* HfMoSi [P-62m]: DFT-r2SCAN total magnetic moment per formula unit 0.58 μB